- Cd4HgTe5 (R3m): r2SCAN+D3(BJ) (remark: doubtful: it includes the strain energy of another functional's geometry) E$_f$ -0.45 eV per atom
- Ga$_2$Te$_2$ClBr (P1, no. 1), ordered P1 structure: rVV10 E$_f$ -0.68 eV per atom
- PbAl2S4 (I422): DFT (PBEsol) E$_f$ -0.94 eV per atom
- Mg7Si4O14(OH)2 (C2): r2SCAN0 E$_f$ -2.89 eV per atom
- LiAg2Ge (Fm-3m): DFT (r2SCAN) E$_f$ -0.12 eV per atom
- Ac5Bi2O10Cl (C2/m): DFT (r2SCAN) E$_f$ -3.00 eV per atom
- Cu$_2$MgAlTe$_4$ (I-42m, no. 121): r2SCAN+rVV10 E$_f$ -0.43 eV per atom
- LaVO$_4$ (I4$_1$/a, no. 88): DFT (r2SCAN) E$_f$ -3.27 eV per atom